Q: What does r2SCAN give for FrLiHgTeSe (No. 20)?
A: The lowest zone-centre optic mode frequency (negative when imaginary) is 24.19 1/cm.

Task: estimate the r2SCAN result for ordered BaLaIn<sub>0.5</sub>Ga<sub>1.5</sub>Al<sub>2</sub> (No. 107).
Answer: lowest zone-centre optic mode frequency (negative when imaginary) 64.37 1/cm

Q: What does PBEsol give for RbAgS (P-6m2)?
A: The lowest zone-centre optic mode frequency (negative when imaginary) is 76.98 1/cm.

Task: estimate the PBEsol result for TaPd3 (Pmmn).
Answer: lowest zone-centre optic mode frequency (negative when imaginary) 99.22 1/cm